Calculated properties

Ru₅Co₃ (space group P3m1, No. 156) / r2SCAN (remark: doubtful) / elastic stiffness constant C44: 122.5 GPa / ν_VRH: 0.282 / longitudinal acoustic velocity (polycrystalline average): 6.409 km/s / speed of sound (shear waves, polycrystal): 3.529 km/s / Debye temperature derived from elastic moduli: 502.6 K
Y2ZnC (space group P63/mmc) / PET-OMat-S (machine-learned potential) / elastic stiffness constant C44: 10.55 GPa / ν_VRH: 0.347 / longitudinal acoustic velocity (polycrystalline average): 3.995 km/s / speed of sound (shear waves, polycrystal): 1.935 km/s / Debye temperature derived from elastic moduli: 233.5 K
MgPb3S4 (space group R-3m) / PET-OMAD-S (machine-learned potential) / elastic stiffness constant C44: 42.73 GPa / ν_VRH: 0.304 / longitudinal acoustic velocity (polycrystalline average): 3.695 km/s / speed of sound (shear waves, polycrystal): 1.961 km/s / Debye temperature derived from elastic moduli: 227.6 K
CsCl-type CaHg (space group Pm3̄m, No. 221) / PBEsol / elastic stiffness constant C44: 31.51 GPa / ν_VRH: 0.268 / longitudinal acoustic velocity (polycrystalline average): 3.085 km/s / speed of sound (shear waves, polycrystal): 1.737 km/s / Debye temperature derived from elastic moduli: 194.8 K
Fe5Ga2Sn (space group I4/mmm) / MACE-MPA-0 (machine-learned potential) (remark: doubtful: it relaxed to a cell whose proportions differ from the given one's by over 8%) / elastic stiffness constant C44: 88.64 GPa / ν_VRH: 0.380 / longitudinal acoustic velocity (polycrystalline average): 4.702 km/s / speed of sound (shear waves, polycrystal): 2.066 km/s / Debye temperature derived from elastic moduli: 293.5 K
Fe2PtPdNi2 (space group P4/mmm) / PET-OMat-S (machine-learned potential) / elastic stiffness constant C44: 102.5 GPa / ν_VRH: 0.294 / longitudinal acoustic velocity (polycrystalline average): 4.769 km/s / speed of sound (shear waves, polycrystal): 2.576 km/s / Debye temperature derived from elastic moduli: 365.6 K
Ti2SiCrC4 (space group P3m1), on the lattice of Ti2SiMoC4 / MACE-MPA-0 (machine-learned potential) / elastic stiffness constant C44: 47.47 GPa / ν_VRH: 0.283 / longitudinal acoustic velocity (polycrystalline average): 6.922 km/s / speed of sound (shear waves, polycrystal): 3.808 km/s / Debye temperature derived from elastic moduli: 545.9 K
Ru₃ZnGa₂ (space group P4/mmm, No. 123) / PET-OMat-S (machine-learned potential) / elastic stiffness constant C44: 106.1 GPa / ν_VRH: 0.321 / longitudinal acoustic velocity (polycrystalline average): 5.353 km/s / speed of sound (shear waves, polycrystal): 2.747 km/s / Debye temperature derived from elastic moduli: 380.9 K
Cd₆Hg₂Se₅Te₃ (space group P3m1, No. 156) / Stillinger-Weber (force field) / elastic stiffness constant C44: 21.18 GPa / ν_VRH: 0.294 / longitudinal acoustic velocity (polycrystalline average): 3.501 km/s / speed of sound (shear waves, polycrystal): 1.891 km/s / Debye temperature derived from elastic moduli: 202.3 K
Cd₃Sn₃S₄Se₂ (space group P3m1, No. 156) / PBEsol / elastic stiffness constant C44: 36.70 GPa / ν_VRH: 0.316 / longitudinal acoustic velocity (polycrystalline average): 4.207 km/s / speed of sound (shear waves, polycrystal): 2.181 km/s / Debye temperature derived from elastic moduli: 257.7 K
ZnB2GeO6 (space group R-3) / MACE-MPA-0 (machine-learned potential) / elastic stiffness constant C44: 46.92 GPa / ν_VRH: 0.288 / longitudinal acoustic velocity (polycrystalline average): 7.554 km/s / speed of sound (shear waves, polycrystal): 4.119 km/s / Debye temperature derived from elastic moduli: 655.0 K
MgHg₄SeTe₄ (space group R3m, No. 160) / PBEsol / elastic stiffness constant C44: 11.86 GPa / ν_VRH: 0.356 / longitudinal acoustic velocity (polycrystalline average): 2.895 km/s / speed of sound (shear waves, polycrystal): 1.369 km/s / Debye temperature derived from elastic moduli: 142.9 K
CoNiIn₂ (space group P4/mmm, No. 123) / PET-OMat-S (machine-learned potential) / elastic stiffness constant C44: 63.00 GPa / ν_VRH: 0.350 / longitudinal acoustic velocity (polycrystalline average): 4.224 km/s / speed of sound (shear waves, polycrystal): 2.031 km/s / Debye temperature derived from elastic moduli: 272.8 K
Cs₂AgRhCl₆ (space group Fm3̄m, No. 225) / PBEsol / elastic stiffness constant C44: 15.66 GPa / ν_VRH: 0.324 / longitudinal acoustic velocity (polycrystalline average): 3.581 km/s / speed of sound (shear waves, polycrystal): 1.826 km/s / Debye temperature derived from elastic moduli: 208.1 K
Y₄Si₂N (space group I4/mmm, No. 139) / PET-OMAD-S (machine-learned potential) / elastic stiffness constant C44: 39.78 GPa / ν_VRH: 0.243 / longitudinal acoustic velocity (polycrystalline average): 5.850 km/s / speed of sound (shear waves, polycrystal): 3.410 km/s / Debye temperature derived from elastic moduli: 402.4 K
PtNi2Cd4 (space group R-3m) / SevenNet-l3i5 (machine-learned potential) / elastic stiffness constant C44: 25.51 GPa / ν_VRH: 0.396 / longitudinal acoustic velocity (polycrystalline average): 3.396 km/s / speed of sound (shear waves, polycrystal): 1.410 km/s / Debye temperature derived from elastic moduli: 176.5 K
AgNi₇ (space group P4/mmm, No. 123) / EAM (force field) / elastic stiffness constant C44: 77.11 GPa / ν_VRH: 0.315 / longitudinal acoustic velocity (polycrystalline average): 4.945 km/s / speed of sound (shear waves, polycrystal): 2.567 km/s / Debye temperature derived from elastic moduli: 375.6 K
Sc₄IrAu₂Zn (space group R3̄m, No. 166) / PET-OMAD-S (machine-learned potential) / elastic stiffness constant C44: 30.65 GPa / ν_VRH: 0.336 / longitudinal acoustic velocity (polycrystalline average): 4.157 km/s / speed of sound (shear waves, polycrystal): 2.066 km/s / Debye temperature derived from elastic moduli: 263.5 K
Cd₂GeSiN₄ (space group I4̄, No. 82) / PET-OMAD-S (machine-learned potential) / elastic stiffness constant C44: 101.8 GPa / ν_VRH: 0.310 / longitudinal acoustic velocity (polycrystalline average): 6.420 km/s / speed of sound (shear waves, polycrystal): 3.369 km/s / Debye temperature derived from elastic moduli: 485.2 K
Mg3HgO4 (space group P3m1) / PBEsol (remark: doubtful: two programs disagree under PBEsol) / elastic stiffness constant C44: -1.98 GPa
Ti3Mg2 (space group R-3m) / PBEsol / elastic stiffness constant C44: 26.82 GPa / largest atomic spin magnetic moment: 0.769 μB
Ag₂SnCl₆ (space group R3̄, No. 148) / PET-MAD-S 1.6 (machine-learned potential) / elastic stiffness constant C44: 4.73 GPa / ν_VRH: 0.266
Mg₂ScAu (space group P4mm, No. 99) / PET-OMat-S (machine-learned potential) / elastic stiffness constant C44: 42.39 GPa / ν_VRH: 0.283 / longitudinal acoustic velocity (polycrystalline average): 4.043 km/s / speed of sound (shear waves, polycrystal): 2.223 km/s / Debye temperature derived from elastic moduli: 268.1 K
Co₂Fe₂PtNi₃ (space group I4mm, No. 107) / PET-OMat-S (machine-learned potential) / elastic stiffness constant C44: 120.2 GPa / ν_VRH: 0.286 / longitudinal acoustic velocity (polycrystalline average): 5.296 km/s / speed of sound (shear waves, polycrystal): 2.900 km/s / Debye temperature derived from elastic moduli: 423.8 K
YPd₄Cu₂Si (space group R3̄m, No. 166) / PET-OMAD-S (machine-learned potential) / elastic stiffness constant C44: 23.21 GPa / ν_VRH: 0.405 / longitudinal acoustic velocity (polycrystalline average): 4.313 km/s / speed of sound (shear waves, polycrystal): 1.723 km/s / Debye temperature derived from elastic moduli: 236.3 K
Ti₄W₅ (space group P3̄m1, No. 164) / PET-OMat-S (machine-learned potential) / elastic stiffness constant C44: 24.98 GPa / ν_VRH: 0.419 / longitudinal acoustic velocity (polycrystalline average): 4.154 km/s / speed of sound (shear waves, polycrystal): 1.552 km/s / Debye temperature derived from elastic moduli: 207.3 K
YFe₄As₂ (space group P4₂/mnm, No. 136) / MACE-MPA-0 (machine-learned potential) / elastic stiffness constant C44: 63.16 GPa / ν_VRH: 0.303 / longitudinal acoustic velocity (polycrystalline average): 4.827 km/s / speed of sound (shear waves, polycrystal): 2.566 km/s / Debye temperature derived from elastic moduli: 351.4 K
VWO₅ (space group P4/n, No. 85) / PET-OMat-S (machine-learned potential) / elastic stiffness constant C44: 9.55 GPa / Γ-point frequency of the computational cell's topmost phonon branch: 976.8 1/cm / ν_VRH: 0.282 / longitudinal acoustic velocity (polycrystalline average): 3.474 km/s / speed of sound (shear waves, polycrystal): 1.913 km/s / Debye temperature derived from elastic moduli: 257.0 K
BaSrPd2Zn2 (space group P-3m1) / PET-OMAD-S (machine-learned potential) / elastic stiffness constant C44: 21.49 GPa / ν_VRH: 0.329 / longitudinal acoustic velocity (polycrystalline average): 3.470 km/s / speed of sound (shear waves, polycrystal): 1.753 km/s / Debye temperature derived from elastic moduli: 202.0 K
sodium (space group Im3̄m, No. 229) / BEEF-vdW (remark: from a calculation that gave no moduli) / elastic stiffness constant C44: 5.3 GPa / elastic stiffness constant C66: 5.3 GPa [experiment: C44 = 4.34 GPa (bcc, single crystal, 299 K)]
NiIn₂ (space group P4/mmm, No. 123) / SevenNet-0 (machine-learned potential) / elastic stiffness constant C44: 12.16 GPa / ν_VRH: 0.399 / longitudinal acoustic velocity (polycrystalline average): 3.768 km/s / speed of sound (shear waves, polycrystal): 1.548 km/s / Debye temperature derived from elastic moduli: 192.1 K
Co₂Pt₂Cu₃ (space group R3m, No. 160) / PET-OMat-S (machine-learned potential) / elastic stiffness constant C44: 56.54 GPa / ν_VRH: 0.320